zinc-blende CdO was studied in WC, where its volume of the conventional unit cell equals 130.5 Å³ and its number of atoms in the cell equals 8.

intermetallic Ag$_3$Cu$_3$Sn$_2$ in No. 160 was studied in PBEsol, where its unit-cell volume (hexagonal axes) equals 386.8 Å³ and its number of formula units Z equals 3.

Mn$_2$O$_3$ (manganese oxide) in No. 12 was studied in r2SCAN+rVV10, where its volume of the conventional unit cell equals 105.3 Å³ and its number of formula units Z equals 2.

Within PET-MAD-S 1.6 (machine-learned potential), ordered Ga$_{0.5}$Al$_{1.5}$NP in No. 156 is found to have a unit cell volume (8 atoms) of 121.8 Å³ and a volume per atom of 15.23 Å³.

V5Si3 in I4/mcm was studied in optB88-vdW, where its cell volume V equals 417.9 Å³, its number of formula units Z equals 4 and its volume per atom equals 13.06 Å³.

RbNaHg$_2$Br$_6$ (rubidium sodium mercury bromide) in No. 148 was studied in r2SCAN+rVV10, where its cell volume (hexagonal axes) equals 1071 Å³ and its number of formula units Z equals 3.

Within N12, intermetallic Cd$_2$Zr$_2$Zn in No. 139 is found to have a cell volume V of 197.3 Å³, a number of formula units Z of 2 and a volume per atom of 19.73 Å³.

Within SevenNet-0 (machine-learned potential), intermetallic Sr$_2$BaAl in No. 99 is found to have a unit cell volume of 180.5 Å³ and a number of atoms in the cell of 4.

Within PBEsol, intermetallic BaMg$_4$La in No. 216 is found to have a cell volume (Z = 4) of 711.8 Å³.

Within HSE06, Ba$_2$LaTaO$_6$ (barium lanthanum tantalum oxide) in No. 148 is found to have a volume of the unit cell (hexagonal axes) of 483.1 Å³ and a number of atoms in the cell of 30.

Zr$_2$TiVN$_4$ (zirconium titanium vanadium nitride) in No. 160 was studied in r2SCAN, where its unit-cell volume (hexagonal axes) equals 253.2 Å³ and its number of atoms in the cell equals 24.

ScSCl in No. 160 was studied in r2SCAN+D3(BJ), where its unit-cell volume (hexagonal axes) equals 255.4 Å³, its number of formula units Z equals 3 and its volume per atom equals 28.38 Å³.

Within SevenNet-0 (machine-learned potential), ordered Zr$_{0.5}$Ti$_{0.5}$O$_2$ in No. 12 is found to have a unit cell volume of 330.5 Å³ and a number of atoms in the cell of 24.

Within PBE+U, GdFe$_4$Si$_2$ (gadolinium iron silicide) in No. 136 is found to have a unit-cell volume of 189.8 Å³, a number of formula units Z of 2 and a volume per atom of 13.56 Å³.

La$_2$Pt$_3$AuSb$_4$ (lanthanum platinum gold antimonide) in No. 115 was studied in r2SCAN, where its unit cell volume equals 234.6 Å³ and its number of atoms in the cell equals 10.

W$_5$N$_6$ (tungsten nitride) in No. 193 was studied in HSE06, where its unit cell volume (Z = 2) equals 228.4 Å³.

Within RPBE, intermetallic PdAuPb$_4$ in No. 97 is found to have a conventional cell volume of 321.4 Å³ and a number of atoms in the cell of 12.

Within r2SCAN, Ba$_3$Sb$_2$O in No. 55 is found to have a volume of the unit cell (24 atoms) of 821.8 Å³ and a volume per atom of 34.24 Å³.

Ge3Si3C2 in Pmm2 was studied in PBEsol, where its unit cell volume (8 atoms) equals 125.9 Å³ and its volume per atom equals 15.74 Å³.

Within PBE, MnP-type RhGe is found to have a unit-cell volume of 123.9 Å³ and a number of formula units Z of 4.

Within MACE-MPA-0 (machine-learned potential), intermetallic Co$_5$Al$_3$Ga$_3$ in No. 44 is found to have a volume of the unit cell (22 atoms) of 275.8 Å³.

AuSb$_4$ (gold antimonide) in No. 15 was studied in PBEsol, where its unit cell volume equals 529.8 Å³ and its number of formula units Z equals 4.

Within MACE-MPA-0 (machine-learned potential), NaBaZnBi in F-43m is found to have a unit-cell volume of 530.3 Å³ and a number of formula units Z of 4.

Within r2SCAN+rVV10, Zn$_3$NiS$_5$ (zinc nickel sulfide) in No. 4 is found to have a cell volume V (Z = 2) of 323.5 Å³.